Calculated properties

## orthorhombic TlCuZrTeS2 (Cmcm)
r²SCAN+rVV10 results
number of electrons in occupied 5s states per Te atom: 1.7
occupied Te 5s band center relative to the Fermi level: -11.92 eV
number of electrons in occupied 5p states per Te atom: 4.5
occupied Te 5p band center relative to the Fermi level: -3.35 eV
number of electrons in occupied 3p states per S atom: 4.7
occupied S 3p band center relative to the Fermi level: -4.06 eV

## Si(100) [Fd-3m] on BaO(100) [Fm-3m], coincidence cell 2
r²SCAN+rVV10 with HSE06 band edges results
valence band step from BaO to Si: 1.40 eV
conduction band step from BaO to Si: -0.714 eV

## cubic SrBi4Cu3O12 (Im-3)
r²SCAN+U results
density of states at the Fermi energy: 0.13 per eV per atom

## monoclinic Cs3NpO2Cl4 (C2/c)
r²SCAN+U results
size of the spin moment per neptunium atom with spin-orbit interaction included: 1.46 μB
total m_s (with SOC): 1.90 μB per formula unit

## hexagonal Zr5Ge3 (P6_3/mcm)
r²SCAN results
imaginary part of the interband dielectric function at 3 eV: 13
imaginary part of the interband dielectric function at 5 eV: 12

## monoclinic zinc succinate (C2/c)
r²SCAN results
distance to the convex hull: 104 meV per atom
atomization energy per atom: 4.86 eV atom⁻¹
ρ_calc: 2.24 g/cc

## monoclinic Cs4CdZnPb2 (C2/m)
r²SCAN shifted to the HSE06 gap with spin–orbit coupling results
index of refraction at 589 nm for light polarized 14° from the c-axis: 2.56
refractive index n at 15° from [100] (λ = 589 nm): 2.94
b-axis refractive index at 589 nm: 2.47

## Rb2Au6Se3S (Cm)
optPBE-vdW results
enthalpy of formation: -0.47 eV atom⁻¹

## non-crystalline Hf2Si2N2O5, antisite O on the N site
HSE results
remark: this method failed its lab check in oxides; a learned potential made the glass; the carrier often lies away from the defect
standard deviation of the thermodynamic transition level ε(+1/0) with respect to the VBM, over sites: 0.41 eV
standard deviation of the thermodynamic transition level ε(0/-1) with respect to the VBM, over sites: 0.39 eV

## monoclinic C16H14O6Zn (P2_1)
r²SCAN+rVV10 results
distance to the convex hull: 160 meV per atom
atomization energy per atom: 5.12 eV atom⁻¹
ρ_calc: 1.84 g/cc

## orthorhombic ScZnSi (Pnma)
r²SCAN results
real part of the relative permittivity at 633 nm: 2.6
ε″(633 nm): 19

## orthorhombic Sc3HfP4 (Cmmm)
r²SCAN results
imaginary part of the interband dielectric function at 0.5 eV: 3.4
imaginary part of the interband dielectric function at 0.75 eV: 4.4
imaginary part of the interband dielectric function at 1 eV: 6.8
imaginary part of the interband dielectric function at 1.25 eV: 8.4
imaginary part of the interband dielectric function at 1.5 eV: 8.1
imaginary part of the interband dielectric function at 2 eV: 9.3

## CrSnSbO6 (P42nm)
r²SCAN+U results
incompressibility: 217 GPa

## CuAu-type InGaAs2, complex formed by Te replacing As and S replacing As, modeled as an ordered alloy
r²SCAN results
minimum computed energy of the pair at 5.87 Å relative to the pair at its shortest separation (total charge +2): -0.06 eV
minimum computed energy of the pair at 5.92 Å relative to the pair at its shortest separation (total charge +2): -0.07 eV

## K3ZnH5 (I4/mcm)
HSE results
electronic part of the relative permittivity (ε_el): 2.81
optical refractive index: 1.68
linear birefringence: 0.018
below-gap reflectance: 0.064
electronic polarisability: 13.9 Å³ per formula unit

## orthorhombic TiNiCu4Al2 (Pmmm), -1% biaxial strain parallel to (010)
GGA-PBEsol results
V/N: 12.5 Å3/atom

## amorphous Si85B15 oxynitride with 85% N
r²SCAN+rVV10 results
remark: a learned potential made the glass
average Z*(B): 2.12 e
average Z*(N): -2.37 e
average Z*(O): -2.01 e
average Z*(Si): 3.30 e

## delta-yttrium disilicate (Pnma)
r²SCAN results
electron Fröhlich parameter α_e: 2.20
electron polaron binding energy E_p: 156 meV
conduction-band polaron mass: 0.74 m0
hole Fröhlich coupling constant: 8.23
average LO phonon energy: 69 meV

## rutile (titanium dioxide), complex formed by H at an interstitial site and an O monovacancy
HSE results
remark: sensitive to the host's soft mode; v_O–H_i(+3) may not be converged
metastable transition level ε(3+/2+) measured from the VBM: 3.01 eV
metastable transition level ε(3+/2+) measured down from the CBM: 0.37 eV

## rhombohedral magnesium orthotellurate (R3), H at an interstitial site
r²SCAN with HSE06 band edges results
ZPL position for hole capture by a center of charge 0: 4.16 eV
lattice relaxation energy for hole capture by the 0 charge state: 1.55 eV
mean phonon energy E_ph for capture of a hole by the 0 charge state: 67 meV
Huang–Rhys factor (lower bound) for hole capture in the 0 charge state: 23.0
classical energy barrier for hole capture by multiphonon emission at charge 0: 1.10 eV
PL peak position for radiative hole capture by the 0 charge state: 2.61 eV

## hexagonal Li2Pt(11-20) surface (P6/mmm)
r²SCAN results
WF: 3.08 eV

## orthorhombic Y2AuB2 (Cmmm)
r²SCAN results
spectral extent of optical hyperbolicity: 0.00 eV
interband ε_2 averaged over 800–2500 nm: 21

## NiInGaO4 (Imma)
HSE results
calculated smallest direct band-gap energy E_g,dir: 2.87 eV

## orthorhombic Th5GeSe4 (Immm)
r²SCAN+rVV10 results
enthalpy of formation: -1.61 eV atom⁻¹

## tetragonal Co4Al3Si (P4/mmm)
r²SCAN results
CIE 1976 lightness: 72
redness (a*): -2
CIELAB b*: 4

## monoclinic InGa2Sb3 (Cc)
r²SCAN+rVV10 results
number of electrons in occupied 5s states per Sb atom: 1.4
mean energy of the filled antimony 5s states measured from the valence band edge: -9.58 eV
number of electrons in occupied 5p states per Sb atom: 3.4
mean energy of the filled antimony 5p states measured from the valence band edge: -2.87 eV

## triclinic KYHP3O10 (P-1)
HSE results
calculated band gap: 7.47 eV

## tetragonal CuMnI4 (I-4)
r²SCAN+U+rVV10 results
mean Bader effective charge Q_B of Cu: 0.49 e
mean Bader effective charge Q_B of Mn: 1.15 e
mean Bader effective charge Q_B of I: -0.41 e

## orthorhombic TbPdGa2 (Cmcm)
r²SCAN results
V/N: 18.4 Å3/atom

## BaSnS2 (P21/m)
r²SCAN results
remark: without LO-TO splitting
ω_max(Γ): 243 cm^-1

## karrooite (magnesium dititanate)
r²SCAN results
self-trapped electron level depth: 0.90 eV
stabilization energy due to electron self-trapping: 0.24 eV
depth of the self-trapped electron level on Ti: 0.90 eV

## La2Au4Al3Ge (P-4m2)
r²SCAN results
average QTAIM atomic volume of La: 22.4 Å³
average QTAIM atomic volume of Au: 29.6 Å³
average QTAIM atomic volume of Al: 9.1 Å³
average QTAIM atomic volume of Ge: 18.2 Å³